With vdW-DF3-opt1, we obtain for HfNbW2N4 [P3m1] a density of states within about 0.2 eV of the Fermi energy of 0.479 states/eV per atom.